Calculated properties

crystal, symmetry, case, functional, remark, result, observed
Ba1 In4 Ir1, "Pmma, #51", "neutral Ba monovacancy, barium chemical potential at its upper limit", r2SCAN, -, defect formation energy 2.97 eV, -
Co3 Mn1 Pd3 Pt1, "P4mm, #99", -, optB88-vdW, -, net magnetization 1.24 μB/atom, -
Hg3 Mg1 S4, "P-43m, #215", -, r2SCAN and r2SCAN+rVV10, signs depend on the cell's orientation, lattice-mediated part of the Pockels coefficient r41 -7.47 pm/V, -
Rh1 Y1 Zr1, "P-62m, #189", -, r2SCAN, -, wavelength of the reflectance dip 550 nm; R at the reflectance dip 41 %, -
Heusler LiAg2In, Fm-3m, -, r2SCAN, -, interband contribution to ε_2 at 0.5 eV 17; interband contribution to ε_2 at 0.75 eV 26; interband contribution to ε_2 at 1 eV 13; interband contribution to ε_2 at 1.25 eV 5.2; interband contribution to ε_2 at 1.5 eV 2.8; interband contribution to ε_2 at 2 eV 1.5, -
Mn2 Ta1 Ti4 V3, "Amm2, #38", [100] axis strained uniaxially by +3%, LDA, -, calculated E_gap 0.00 eV, -
In1 Pd5 Se1, "P4/mmm, #123", -, r2SCAN, -, ⟨q_Bader⟩(Pd) -0.13 e; ⟨q_Bader⟩(In) 0.86 e; ⟨q_Bader⟩(Se) -0.19 e, -
Mo1 O9 Sr3 Ti2, "C2/m, #12", -, r2SCAN+U, -, electron band mass 0.65 mₑ, -
Rb4BiNp3S8, R-3m, -, r2SCAN+rVV10, -, convex hull distance ΔE_hull 0.0 meV per atom; cohesion energy 4.51 eV/atom; theoretical density 5.51 g/cm3; SOC-corrected formation energy -1.623 eV/atom, -
Ce1 Cs2 S4 Sn1, "P2/m, #10", -, HSE06, -, calculated lowest direct bandgap 0.91 eV; calculated band-gap energy (incl. SOC) 0.82 eV; calculated smallest same-k valence-to-conduction gap with SOC 0.82 eV, -
Al1 Ga7, "P-6m2, #187", -, PBEsol, -, softest optical mode frequency at q = 0 (negative if unstable) 35.64 cm⁻¹, -
Be5 Fe1, "F-43m, #216", -, r2SCAN, -, "unscreened Drude ħω_p 2.36 eV; lowest plasmon excitation energy 20.21 eV; total solar absorptance of an opaque surface 45 %; daylight transmittance of a 10 nm film 26 %; mean ε2 over 800–2500 nm (interband only, no Drude term) 41", -
In1 Sn1 Te1, "R-3m, #166", hole transport, HSE06+SOC, -, maximum S²σ/τ at 300 K 3.8 ×10¹⁰ W/(m K² s); maximum S²σ/τ at 600 K 9.9 ×10¹⁰ W/(m K² s); maximum S²σ/τ at 900 K 16 ×10¹⁰ W/(m K² s), -
CsCl-type thallium bromide, -, -, r2SCAN+rVV10, -, formation enthalpy -0.95 eV/atom, "formation enthalpy -41.4 kcal/mol (single crystal, 298 K)"
β-molybdenum disilicide, -, (10-10)-plane biaxial strain: +0.8%, PBEsol, -, energy relative to the unstrained structure 2.581 meV per atom; mean in-plane stress σ_∥ (positive = tensile) 4.013 GPa, -
lead arsenite (PbAs2O4), "P21/c, #14", -, HSE06, -, calculated E_gap 3.97 eV, -
Be2 N2 Sr1, "I4/mcm, #140", Mn-on-Be substitution, r2SCAN with HSE06 band edges, further charges may be stable, zero-phonon line for hole capture in charge state 0 1.98 eV; relaxation energy for hole capture in charge state 0 0.69 eV; average phonon energy for hole capture in charge state 0 82 meV; PL band maximum ħω_max for radiative capture of a VBM hole in charge state 0 1.29 eV, -
SrIrAl2, R-3m, -, r2SCAN, -, Sr 4d PDOS at E_F (states/eV/Sr atom) 0.34; Ir 5d PDOS at E_F (states/eV/Ir atom) 0.21; Al 3p PDOS at E_F (states/eV/Al atom) 0.28, -
Al2 As3 K3, "P21/m, #11", "Mg-on-Al substitution, under the most favorable growth conditions for the defect", r2SCAN+rVV10 with HSE06 band edges, further charges may be stable, ΔE_f(q = 0) with the Fermi energy at the VBM 0.66 eV; ΔE_f(q = -1) with the Fermi energy at the VBM 1.09 eV, -
monoclinic bismuth titanate, -, -, r2SCAN, -, convex hull distance ΔE_hull 0.0 meV per atom; cohesion energy 5.30 eV/atom; theoretical density 7.94 g/cm3; SOC-corrected formation energy -2.187 eV/atom, "Bi4Ti3O12 (phase not stated): density 7.85 g/cm³ (298 K, orthorhombic crystals)"
AcTcPO, P4/nmm, -, r2SCAN, -, interband contribution to ε_2 at 0.5 eV 8.0; interband contribution to ε_2 at 0.75 eV 5.2; interband contribution to ε_2 at 1 eV 5.9; interband contribution to ε_2 at 1.25 eV 4.6; interband contribution to ε_2 at 1.5 eV 4.5; interband contribution to ε_2 at 2 eV 5.2, -
scheelite-type barium tungstate, "I41/a, #88", "neutral O monovacancy, oxygen chemical potential at its upper limit", r2SCAN, -, unrelaxed defect formation energy 5.82 eV; change in total magnetization 0.0 Bohr magnetons, -
Ca1 Li1 Sn1, "I4/mmm, #139", -, PET-OMAD-S (machine-learned potential), -, elastic stiffness constant C44 17.88 GPa; Poisson's ratio (Voigt–Reuss–Hill average) 0.256; longitudinal wave speed c_L in a polycrystal 4.005 km s⁻¹; polycrystalline shear wave velocity 2.293 km s⁻¹; Debye characteristic temperature from elastic data 259.1 K, -
Cd1 Cu2 Se3 Si1 Te1, "Cm, #8", P-on-Si substitution, r2SCAN with HSE06 band edges, -, N_unpaired (q = +1) 0.00; N_unpaired (q = 0) 1; N_unpaired (q = -1) 0.00, -
(101)-oriented Ca1 Co2 Ge1 Si1 surface, "I4mm, #107", a half-occupied layer of Ca termination above Co, r2SCAN, -, E_vac − E_F 2.84 eV, -
Hg3 Te4 Zn1, "Amm2, #38", at 4 GPa, MACE-MPA-0+D3(BJ) (machine-learned potential), without LO-TO splitting, highest optical phonon frequency at Γ 188 cm⁻¹, -
Cs1 Ge1 Te3 Yb1, "Cmcm, #63", -, r2SCAN+rVV10, -, absolute local spin moment on Yb including SOC 0.19 Bohr magnetons; total spin magnetic moment with spin-orbit coupling 0.20 μB per formula unit, -
(111)-oriented Ba2 O6 Te1 Zn1 surface, "Fm-3m, #225", -, r2SCAN, may be polar, γ_surf 1.48 J m-2, -
Ga1 Hf1 Ti2, "Cmcm, #63", -, r2SCAN, -, modulus of the gallium nuclear quadrupole coupling e²Qq/h 9.12 MHz; highest Ga NQR frequency 5.26 MHz, -
Ca1 Cu1 Te3 Y1, "P21/m, #11", -, r2SCAN+SOC, "The undoped crystal's own electrons and holes change the coefficient by 10 μV/K or more up to 10¹⁸ per cm³ at 600 K and up to 10¹⁹ at 900 K, and the second set's often at heavier doping and lower temperature too. Those values, of which some even have their sign reversed, hang on the gap, and on giving electrons and holes the same relaxation time. r2SCAN usually makes a gap too narrow. HSE06 gives these bands a gap of 0.92 eV", thermoelectric power of the undoped crystal at 300 K -167 μV K⁻¹; thermoelectric power of the undoped crystal at 600 K -123 μV K⁻¹; thermoelectric power of the undoped crystal at 900 K -106 μV K⁻¹, -
Na1 O4 Pu1 Rb2, "P2/m, #10", -, r2SCAN+U, -, convex hull distance ΔE_hull 1 meV per atom; theoretical density 6.10 g/cm3, -
Ir1 Sc1 Ti1 Zn1, "F-43m, #216", -, r2SCAN, -, interband contribution to ε_2 at 3 eV 13; interband contribution to ε_2 at 5 eV 12, -